Simulation summary

cubic ScRhPdAl (space group F-43m) by r²SCAN -> Im ε_inter at ħω = 3 eV 10, Im ε_inter at ħω = 5 eV 13
cubic NaBrO3 (space group P213) by revPBE+D3 -> calculated smallest direct gap 4.60 eV
tetragonal AgGaTe2 (space group I-42d), Ag_Ga center by r²SCAN+rVV10 with HSE06 band edges -> (0/-1) defect level above the top of the valence band 0.08 eV, (0/-1) defect level below the bottom of the conduction band 1.16 eV, (-1/-2) defect level above the top of the valence band 0.38 eV, (-1/-2) defect level below the bottom of the conduction band 0.86 eV
NaCl-type TmAs by r²SCAN (remark: metallic, and in good metals electrons carry most of the heat) -> K/μ 1.38, longitudinal sound velocity 4.44 km/s, transverse elastic wave velocity vt 2.70 km/s, vm 2.98 km/s, Debye temperature 310 K, minimum lattice thermal conductivity κ_min 0.67 W/m-K